Simulation summary

Calculations on MgGa2SnO6 [Pna21] with r2SCAN yield a ΔEf of -2.19 eV/atom.
With r2SCAN, we obtain for the (110) facet of scandium tin oxide (Sc6Sn2O) [Fm-3m, no. 225] (terminated by half a plane of Sc over Sc2Sn2O) a half the trace of the surface stress tensor (tensile positive) of 0.7 N/m.
With r2SCAN, we obtain for monoclinic Li2SnO3 [C2/c] an elastic tensor component C46 of 28.2 GPa.
With r2SCAN, we obtain for MoPt2 [Cmcm] an average Bader volume of Mo of 12.6 Å^3 and an average Bader volume of Pt of 16.5 Å^3.
With MACE-MPA-0 (machine-learned potential), we obtain for BaMn2Al2 intermetallic [I4/mmm, no. 139] (remark: doubtful: it relaxed to a cell whose proportions differ from the given one's by over 8%) a lowest zone-centre optic mode frequency (negative when imaginary) of 109.8 cm-1.
Calculations on nickel germanide (NiGe2) [Cmce, no. 64] with r2SCAN (remark: without LO-TO splitting) yield a highest phonon wavenumber at q = 0 (without LO–TO splitting) of 260 cm-1.
Calculations on CsAgTeF6 [P1, no. 1] with HSE06 yield a computed minimum direct energy gap of 5.19 eV, a computed SOC-corrected band gap of 5.04 eV and a computed minimum vertical band gap in the presence of SOC of 5.11 eV.
Calculations on RhPd6Pt5 intermetallic [Immm, no. 71] with r2SCAN yield an average partial charge on rhodium by Bader partitioning of 0.21 e, an average partial charge on palladium by Bader partitioning of 0.11 e and an average partial charge on platinum by Bader partitioning of -0.17 e.